First-principles data

Nd<sub>4</sub>N<sub>2</sub>Se<sub>3</sub> (C2/c) by DFT-r2SCAN (remark: 4f levels left out) => ∂E<sub>g</sub>/∂p -19.1 meV/GPa, computed ∂E<sub>g</sub>/∂(ln V) 1.33 eV, computed volume deformation potential of the minimum direct band gap 1.51 eV, bulk modulus of elasticity 69.3 GPa
double perovskite Lu<sub>2</sub>NiMnO<sub>6</sub> by r2SCAN+U => ∂E<sub>g</sub>/∂p 7.3 meV/GPa, computed ∂E<sub>g</sub>/∂(ln V) -1.46 eV, fractional change in magnetic moment per fractional change in volume 0.23, bulk modulus of elasticity 200 GPa